Computed values

Antimony-121 Mössbauer spectra of TbNi2Sb2 [P4/nmm, tetragonal] was studied in DFT (r2SCAN), where its average isomer shift relative to InSb equals 1.41 mm/s.
The 121Sb Mössbauer spectrum of La2MnPt4Sb3 [P-4m2] was studied in DFT (r2SCAN), where its average isomer shift relative to InSb equals 2.19 mm/s.
The 121Sb Mössbauer spectrum of Au7Sb3 [Immm] was studied in DFT (r2SCAN), where its average isomer shift relative to InSb equals -1.96 mm/s.
Antimony-121 Mössbauer spectra of C6H18FeHgN4Sb2Se5 [P-1, triclinic] was studied in r2SCAN+rVV10, where its average isomer shift relative to InSb equals -4.38 mm/s.
Within DFT (r2SCAN), antimony-121 Mössbauer spectra of Ti4GeSb7 [Pm, monoclinic] is found to have an average isomer shift relative to InSb of -0.24 mm/s.
Antimony-121 Mössbauer spectra of Eu11Zn6Sb12 [C2/m, monoclinic] was studied in r2SCAN+rVV10, where its average isomer shift relative to InSb equals 1.07 mm/s.
Antimony-121 Mössbauer spectra of weberite-type Cd2Sb2O7 was studied in DFT (r2SCAN), where its average isomer shift relative to InSb equals 8.66 mm/s.
Antimony-121 Mössbauer spectra of ordered LaSb0.8As0.2 [I4/mmm, tetragonal] was studied in r2SCAN+rVV10, where its average isomer shift relative to InSb equals 1.03 mm/s.
Antimony-121 Mössbauer spectra of Sr2IrPt3Sb4 [P-4m2, tetragonal] was studied in DFT (r2SCAN), where its average isomer shift relative to InSb equals 0.83 mm/s.
Within DFT (r2SCAN), antimony-121 Mössbauer spectra of LaNiPdSb2 [P4/nmm, tetragonal] is found to have an average isomer shift relative to InSb of 1.05 mm/s.
Within r2SCAN+rVV10, the 121Sb Mössbauer spectrum of K2PbSnSb2 [P3m1] is found to have an average isomer shift relative to InSb of -1.38 mm/s.
Within DFT (r2SCAN), antimony-121 Mössbauer spectra of HfFeSb [P-62m, hexagonal] is found to have an average isomer shift relative to InSb of 2.97 mm/s.